Simulation summary

Task: estimate the DFT-r2SCAN result for K2Ni2O12P3 (space group #19).
Answer: unit cell volume 878.6 Å³ and number of atoms in the cell 76

Q: What does PET-OMAD-S (machine-learned potential) give for PdSi2Ti (space group #11) (remark: doubtful: it relaxed to a cell whose proportions differ from the given one's by over 8%)?
A: The unit cell volume is 117.0 Å³, the number of formula units Z is 2 and the volume per atom is 14.63 Å³.

Q: What does PET-MAD-S 1.6 (machine-learned potential) give for LiNbO3-type ZnTiO3 (space group R3c)?
A: The unit cell volume (hexagonal axes) is 307.6 Å³ and the number of atoms in the cell is 30.

Q: What does DFT-r2SCAN give for AlN9 (space group #148)?
A: The unit cell volume (hexagonal axes, Z = 3) is 605.7 Å³ and the volume per atom is 20.19 Å³.

Q: What does MACE-MPA-0 (machine-learned potential) give for B2InSb4Sc (space group #121) (remark: doubtful: it relaxed to a cell whose proportions differ from the given one's by over 8%)?
A: The unit cell volume (16 atoms) is 400.1 Å³.

Task: estimate the DFT-r2SCAN result for Al2GeO6Sr (space group #15).
Answer: unit cell volume (40 atoms) 555.2 Å³ and volume per atom 13.88 Å³

Task: estimate the DFT-r2SCAN result for GeMnSn (space group #107).
Answer: unit cell volume (Z = 2) 115.2 Å³ and volume per atom 19.20 Å³

Task: estimate the PET-OMAD-S (machine-learned potential) result for CHfNTi (space group #160).
Answer: unit cell volume (hexagonal axes, 12 atoms) 128.8 Å³ and volume per atom 10.73 Å³